Simulation summary

Ru2RhCo3 (P3m1, #156) | PBEsol | unit cell volume: 72.55 Å³ | number of atoms in the cell: 6
In4NSbPAs (Cm) | mBEEF | unit cell volume: 406.5 Å³ | number of atoms in the cell: 16 | volume per atom: 25.41 Å³
BaGaBO3F2 (P-62c, #190) | SevenNet-0 (machine-learned potential) | unit cell volume: 209.4 Å³ | number of formula units Z: 2
SrCaO2 (I41/amd, #141) | revTPSS | unit cell volume: 251.3 Å³ | number of formula units Z: 4
Cs2CaZn2O4 (C2/m, #12) | r2SCAN | unit cell volume: 315.5 Å³ | number of formula units Z: 2
Rb4Cu2Fe4O9 (C2, #5) | r2SCAN | unit cell volume: 675.3 Å³ | number of formula units Z: 2
hP12-WB2 | r2SCAN | unit cell volume: 109.6 Å³ | number of atoms in the cell: 12
chi-WCo3 | CHGNet 0.3.0 (machine-learned potential) | unit cell volume (8 atoms): 92.47 Å³
InAlO3 (P63/mmc, #194) | PBEsol | unit cell volume: 109.5 Å³ | number of formula units Z: 2 | volume per atom: 10.95 Å³
Cu2InAlO4 (P-6m2, #187) | PET-OMat-S (machine-learned potential) | unit cell volume: 194.7 Å³ | number of formula units Z: 2
Nb3CN2 (Pmmn, #59) | PBE | unit cell volume: 131.7 Å³ | number of atoms in the cell: 12 | volume per atom: 10.97 Å³
Rb3Ag3As2 (R-3m) | PBE | unit cell volume (hexagonal axes, 24 atoms): 753.4 Å³ | volume per atom: 31.39 Å³
VFeSb (F-43m, #216) | TPSS | unit cell volume: 189.7 Å³ | number of atoms in the cell: 12
La2FeIn (P4/mmm, #123) | PET-OMat-S (machine-learned potential) (remark: doubtful: it relaxed to a cell whose proportions differ from the given one's by over 8%) | unit cell volume (Z = 1): 107.6 Å³
Ag2InGaSe2Te2 (C2, #5) | r2SCAN+D3(BJ)-ATM | unit cell volume: 462.7 Å³ | number of formula units Z: 2
Pb3SnO (Pm-3m) | HISS | unit cell volume: 126.3 Å³ | number of formula units Z: 1 | volume per atom: 25.25 Å³